Crystal & Space group & System & Theory & Result \\
\hline
cobalt pyrovanadate & C2/m & - & GGA-PBE & E$_f$ -1.73 eV atom⁻¹ \\
Ta$_2$CuAl$_5$ & P4/mmm & - & PET-OMAD-S (machine-learned potential) & min. optical phonon freq. at Γ (imag. as negative) 70.81 cm⁻¹ \\
GaBP$_2$ & P$\bar{4}$m2 & +1% biaxial strain in the (001) plane & SevenNet-l3i5 (machine-learned potential) & cell volume per atom 15.2 Å³ per atom \\
Cs$_2$CrS$_2$ & Ibam & double counting: following, kelvin: 600 & PBEsol+DMFT at 600 K, paramagnetic & theoretical energy gap of the paramagnetic state from dynamical mean-field theory 0.0 eV; largest long-time local moment (z component, paramagnetic DMFT) 3.8 Bohr magnetons; largest instantaneous local magnetic moment along one axis from DMFT 3.97 Bohr magnetons \\